Computed values

Mo3 V2 W3 (No. 71) by r2SCAN meta-GGA -> hull distance 38 meV atom⁻¹, E_coh 6.34 eV per atom, N(EF) 0.48 per eV per atom, unrenormalized Sommerfeld coefficient γ0 8.96 mJ/(mol K²), mass density 12.91 g/cc, formation energy with SOC -0.060 eV per atom